Computed values

- Sc2InAl (Pmmm, orthorhombic): r2SCAN magnetic moment per formula unit 0.00 μB
- RbLuS2 (R-3m): r2SCAN+rVV10 net moment 0.00 μB/formula unit
- La2Th (P6/mmm, hexagonal): r2SCAN+rVV10 net moment per formula unit 0.00 μB
- AgCuB2S4 (I-4, tetragonal): r2SCAN+rVV10 magnetic moment 0.00 μB per formula unit
- sodium tantalum oxide (NaTaO3) (R-3c, rhombohedral): r2SCAN+U net magnetic moment 0.00 μB/formula unit
- CoNi2 (C2/m): LDA net moment 2.84 μB per formula unit
- KHSe (R3m, rhombohedral): r2SCAN+rVV10 total magnetic moment 0.00 μB/formula unit
- MnNi4 (I4/m, tetragonal): r2SCAN net moment 6.47 μB/formula unit